crystal; symmetry; theory; remark; result
SrCu3; Pmmn; r2SCAN meta-GGA; -; cell volume V (8 atoms) 157.0 Å³
La11Ni4Zn9; Cmmm; r²SCAN+rVV10; -; "cell volume V 1128 Å³; number of formula units Z 2"
NaAgAl2Se4; I-4; HSE06 hybrid DFT; -; cell volume V (16 atoms) 410.0 Å³
B2 ScAg; Pm-3m; SCAN; -; "cell volume V 39.07 Å³; number of formula units Z 1; volume per atom 19.53 Å³"
Ta2WN3; P3; PET-OMAD-S (machine-learned potential); -; cell volume V (Z = 2) 132.5 Å³
C26H18F8N4O8; P-1; r²SCAN+rVV10; -; "cell volume V 597.1 Å³; number of formula units Z 1"
Be3ZnTe4; P-43m; WC; -; "cell volume V 189.2 Å³; number of atoms in the cell 8"
lithium cobalt oxide; P6_3/mmc; r2SCAN meta-GGA; -; cell volume V (Z = 2) 65.31 Å³
β-RbCrCl3; C2/m; HSE06 hybrid DFT; not the ground state; "cell volume V 568.3 Å³; number of formula units Z 4; volume per atom 28.41 Å³"
YAuZn4; F-43m; r²SCAN+rVV10; -; "cell volume V 402.6 Å³; number of atoms in the cell 24"
RbKNaP; P6_3mc; GGA-PBEsol; -; "cell volume V 252.1 Å³; number of formula units Z 2"
Y3Cu4As4; Immm; r²SCAN+rVV10; -; "cell volume V 398.9 Å³; number of formula units Z 2"
Y2HfC3; I4/mmm; GGA-PBEsol; -; cell volume V (Z = 2) 173.9 Å³
NbI5; P-1; r²SCAN+D4; -; "cell volume V (12 atoms) 478.1 Å³; volume per atom 39.84 Å³"
cubic perovskite strontium hafnate; -; PET-MAD-S 1.6+D3(BJ) (machine-learned potential); -; cell volume V (Z = 1) 69.17 Å³
Y6PdZn; I4/mmm; r2SCAN meta-GGA; -; "cell volume V 448.8 Å³; number of formula units Z 2"
Pb7O4(BO3)Br3; C2/c; rev-vdW-DF2; -; "cell volume V 3122 Å³; number of formula units Z 8"
Cu3SbS4; I-43m; MACE-MPA-0 (machine-learned potential); -; "cell volume V 283.5 Å³; number of formula units Z 2"
TaNBr; P-3m1; PBE+D3(BJ); -; "cell volume V 208.1 Å³; number of formula units Z 4"
Na3BrF2; P-3m1; B1WC; -; "cell volume V (Z = 1) 99.02 Å³; volume per atom 16.50 Å³"
PbSnS2; R-3m; GGA-PBE; -; cell volume V (hexagonal axes, Z = 3) 311.0 Å³
Sr2CuP2O8; C2/m; GGA-PBEsol; -; "cell volume V (Z = 2) 367.3 Å³; volume per atom 14.13 Å³"
UCoGe; Pnma; r2SCAN meta-GGA; -; cell volume V (12 atoms) 211.7 Å³
layered perovskite K2MgF4; -; MACE-MPA-0 (machine-learned potential); -; "cell volume V 219.2 Å³; number of atoms in the cell 14; volume per atom 15.66 Å³"
ordered Mg0.5Hg0.5S; Pmc2_1; PET-OMat-S+D3(BJ) (machine-learned potential); -; cell volume V (8 atoms) 192.0 Å³
Ho6Ni2Ga; Immm; r2SCAN meta-GGA; -; "cell volume V 855.7 Å³; number of atoms in the cell 36"
Ag4AlIn3Se8; C2; HSE06 hybrid DFT; -; "cell volume V (32 atoms) 875.1 Å³; volume per atom 27.35 Å³"
CaCd3Se2Te2; P3m1; WC; -; "cell volume V (8 atoms) 261.7 Å³; volume per atom 32.72 Å³"
Nb2HfO6; P42/mnm; r2SCAN meta-GGA; -; "cell volume V 217.1 Å³; number of atoms in the cell 18"
tungsten carbide; F-43m; GGA-PBEsol; -; "cell volume V 101.6 Å³; number of formula units Z 4"
ScCr2Co; Imma; r2SCAN meta-GGA; -; "cell volume V 917.8 Å³; number of atoms in the cell 64"
BaP; Fm-3m; r²SCAN+rVV10; -; cell volume V (8 atoms) 282.1 Å³